Computed values

We ran r²SCAN on HfZrCuIn (P4mm) and found that its mean atomic volume is 19 Å3/atom. We ran r²SCAN on Mg₄Sb₂N (I4/mmm, #139) and found that its imaginary part of the interband dielectric function at 0.5 eV is 37, its imaginary part of the interband dielectric function at 0.75 eV is 29, its imaginary part of the interband dielectric function at 1 eV is 10, its imaginary part of the interband dielectric function at 1.25 eV is 6.6, its imaginary part of the interband dielectric function at 1.5 eV is 3.1 and its imaginary part of the interband dielectric function at 2 eV is 2.6. We ran r²SCAN on Ta on InGaAs2(001) and found that its interface energy E_int is 0.168 J/m^2. When Ba6Bi3As (P21/c) is calculated with r²SCAN+rVV10, the occupation n_5p per Ba atom is 6.0, the centroid of the occupied Ba 5p PDOS (E_VBM = 0) is -13.40 eV, the occupation n_6s per Bi atom is 1.8, the centroid of the occupied Bi 6s PDOS (E_VBM = 0) is -9.19 eV, the occupation n_6p per Bi atom is 4.9 and the centroid of the occupied Bi 6p PDOS (E_VBM = 0) is -0.65 eV. We ran HSE on Al₃Ge₂As₃ (R3m, #160) (temperature: 300) and found that its phonon thermal conductivity along c at 300 K from Boltzmann transport calculations with the HSE06 hybrid functional is 37.61 W/mK. When CuInZrS₃ (P2₁/m, #11) is calculated with r²SCAN, the second-order elastic constant C11 is 42.7 GPa, the second-order elastic constant C12 is 18.0 GPa, the second-order elastic constant C13 is 34.2 GPa, the second-order elastic constant C22 is 109 GPa, the second-order elastic constant C23 is 28.0 GPa and the second-order elastic constant C33 is 77.5 GPa. When silver-site manganese (Mn(Ag)) in BaAgSb (P6₃/mmc, #194) is calculated with r²SCAN+rVV10 with HSE06 band edges, the zero-phonon transition energy for electron capture by the q = +1 defect is 0.30 eV, the E_rel (e⁻ capture at q = +1) is 0.14 eV, the ⟨ħω⟩ (e⁻ capture, initial q = +1) is 14 meV, the Huang–Rhys factor (lower bound) for electron capture in the +1 charge state is 10.7 and the configuration-coordinate crossing-point barrier for electron capture by the +1 charge state is 0.04 eV. We ran GGA-PBEsol on NaAgF₆ (R3̄m, #166) (at 1.5 GPa) and found that its lowest q = 0 optical phonon frequency ν_opt (minus sign if imaginary) is -64.35 cm⁻¹. When FeTaNbO₆ (P4₂nm, #102) is calculated with r²SCAN+U, the m*h,∥c is 8.1 m_0. We ran r²SCAN+rVV10 on LiEuSb (Pnma, #62) and found that its centre of gravity of the occupied Sb 5p states with respect to the Fermi energy is -2.49 eV. When the hexagonal tantalum diboride (101̄1)/cubic strontium chloride (111) interface is calculated with r²SCAN+rVV10, the minimum atom–atom distance between film and substrate is 2.67 Å and the dipole-induced potential shift at the interface is 0.561 eV. We ran G0W0+BSE on AlB₂N₃ (Cmc2₁, #36) and found that its electron–hole binding energy of the lowest direct excitonic state is 0.483 eV and its refractive index at λ = 589 nm from the Bethe–Salpeter equation is 2.151. We ran r²SCAN on LiNd₃SiS₇ (P6₃, #173) and found that its me* (DOS) is 1.3 m_0, its CB effective density of states at 300 K is 3.8e+19 per cm³, its splitting between the lowest and second-lowest conduction bands is 0.50 eV, its hole effective mass is 1.0 m_0, its effective hole mass for density of states calculations is 1.5 m_0 and its VB effective density of states at 300 K is 4.8e+19 per cm³. When the (01-12) surface of α-quartz-type GaAsO4 (P3121) (ending in O over O, from the bulk band edges) is calculated with r²SCAN, the surface ionization potential is 8.7 eV. When P6/mmm NdGa2(10-12) on C2/m BiSe2(100) is calculated with r²SCAN+rVV10 (remark: this method failed a lab check: work of separation), the separation work is 2.13 J/m^2. When NaEuAg₂In₄ (Amm2, #38) is calculated with r²SCAN, the bulk resistivity times mean free path along the axis where the product is largest is 31.5 ×10⁻¹⁶ Ω m² and the transport spin polarisation is -11 %. When the (105) surface of anti-ThCr2Si2-type Er2BiO2 (I4/mmm) is calculated with r²SCAN, the specific surface energy is 1.1 J/m^2. When Hf₂Zn₂Ga (C2/m, #12) is calculated with r²SCAN, the N_5d(EF) of Hf in states/(eV·Hf atom) is 0.72, the N_3d(EF) of Zn in states/(eV·Zn atom) is 0.018, the N_4s(EF) of Ga in states/(eV·Ga atom) is 0.011 and the N_4p(EF) of Ga in states/(eV·Ga atom) is 0.14. We ran r²SCAN+rVV10 on Sr3AsP (P21/c) and found that its effective electron mass in the b direction is 0.34 m_0 and its me* perpendicular to that axis is 0.23 m_0. We ran GGA-PBEsol on MoN (P63/mmc) (+0.5% uniaxial strain along [0001]) and found that its lowest q = 0 optical phonon frequency ν_opt (minus sign if imaginary) is 114.5 cm⁻¹. When Y₂RuPt₃Si₄ (P4̄m2, #115) is calculated with r²SCAN, the occupation n_3p per Si atom is 2.9 and the centre of gravity of the occupied Si 3p states with respect to the Fermi energy is -4.33 eV. When Br substituting for Se in Pd3Se (Cmcm) (1 in 8) is calculated with r²SCAN, the D(E) averaged from about 0.4 eV below to about 0.4 eV above EF is 0.509 states/eV per atom. When BaSnN2 (P4/nmm) (on the lattice of BaTiN2) is calculated with r²SCAN, the lowest q = 0 optical phonon frequency ν_opt (minus sign if imaginary) is 94.02 cm⁻¹. When CsHgF₄ (C2/c, #15) is calculated with r²SCAN, the me* is 6.10 m_0.